First-principles data

1. GeV<sub>2</sub>O<sub>7</sub> [P-42<sub>1</sub>m]: derived from HSE06, and from the study of self-trapping (r2SCAN+rVV10, with the carrier's self-interaction removed), with any spin-orbit correction theoretical band gap (including any spin-orbit correction) minus the self-trapped hole level depth 2.98 eV